First-principles data

## SrSc₂S₄ (space group I422), same cell size and shape as SrAl₂S₄
PBEsol results
softest optical mode frequency at q = 0 (negative if unstable): 47.09 cm^-1

## Sr₆Ag₅In (space group Immm)
r2SCAN results
unscreened free-electron (Drude) plasma energy: 3.92 eV
minimum Drude plasma frequency over polarization directions: 3.42 eV
energy of the lowest-lying plasmon: 6.99 eV
plasmonic quality factor −ε1/ε2 at 633 nm: 0.28
solar energy absorption of an opaque layer: 37 %
light transmittance τv of a 10 nm layer: 47 %

## Rb₂MnFeCl₆ (space group Immm)
r²SCAN+U+rVV10 results
effective mass of holes in the c direction: 4.0 mₑ
hole mass along the a-axis: 6.3 mₑ
b-axis hole mass mh,b: 8.9 mₑ

## FeGeAsO (space group Pmc2₁)
r2SCAN results
Fe 3d projected DOS at the Fermi level (states/eV per Fe atom): 0.57
Ge 4s projected DOS at the Fermi level (states/eV per Ge atom): 0.089
Ge 4p projected DOS at the Fermi level (states/eV per Ge atom): 0.17
As 4s projected DOS at the Fermi level (states/eV per As atom): 0.010
As 4p projected DOS at the Fermi level (states/eV per As atom): 0.13
O 2p projected DOS at the Fermi level (states/eV per O atom): 0.075

## LaPt2In2B (space group P4/mmm)
PBEsol results
DOS near EF (about ±0.2 eV): 0.614 states/eV per atom
GH: 50.09 GPa
Young's modulus (Voigt–Reuss–Hill average): 132.8 GPa
stiffness matrix element C11: 224.9 GPa
stiffness matrix element C12: 91.70 GPa
stiffness matrix element C13: 83.09 GPa

## silver tricyanomethanide (space group Ima2)
r²SCAN+rVV10 results
strong-absorption edge at α = 10 × 10⁴ cm⁻¹: 3.896 eV
reflectance R at λ = 589 nm: 11.77 %
refractive index at 589 nm: 2.044
imaginary refractive index (589 nm): 0.000
refractive index at 193 nm: 1.155
imaginary refractive index (193 nm): 0.646

## Ac₃ThBi₄ (space group R3̄m)
linear response in r²SCAN results
electron-phonon coupling constant λ (r2SCAN): 0.21

## C₁₀H₁₀Cu₃N₄O₁₂ (space group P2₁/c)
r²SCAN+rVV10 results
in-plane conduction-band effective mass: 13 mₑ
m*_DOS (electrons): 4.7 mₑ
effective density of states in the conduction band at room temperature: 2.6e+20 per cm³
spacing of the two lowest conduction bands in the spin channel of the CBM: 0.00 eV
energy distance to the bottom of the conduction band of opposite spin: 0.36 eV
effective hole mass: 19 mₑ

## glassy Sb₀.₄₆Te₀.₃₉Se₀.₁₅
r²SCAN with HSE06's shift results
remark: a learned potential made the glass
refractive index at 1550 nm: 4.848

## Ge2SeS (space group Pmc21)
HSE06 + SOC results
intrinsic b-axis thermopower at 900 K: -466 μV K⁻¹
intrinsic c-axis thermopower at 900 K: -535 μV K⁻¹

## Ni₂V₈O₁₅ (space group C2/c)
r²SCAN+U results
density of states at the Fermi level: 0.14 per eV per atom

## Sn₄Ge₇Si (space group P3m1)
r2SCAN results
volume per atom: 26.5 Å³/atom

## Ba₄N₂FCl (space group R3̄m)
r2SCAN results
softest optical mode frequency at q = 0 (negative if unstable): 27.09 cm^-1

## Rh₂Se₃ (space group R3̄c)
r2SCAN results
ε″ (interband, 3 eV): 18
ε″ (interband, 5 eV): 4.9

## ScPt₅Ga (space group P4/mmm)
r2SCAN results
unscreened free-electron (Drude) plasma energy: 4.78 eV
minimum Drude plasma frequency over polarization directions: 3.93 eV
energy of the lowest-lying plasmon: 20.72 eV
solar energy absorption of an opaque layer: 41 %
light transmittance τv of a 10 nm layer: 13 %
energy width ΔE of the hyperbolic window: 0.00 eV

## Cd₃WN₄ (space group I4̄2m)
B3PW91 results
theoretical E_gap: 2.45 eV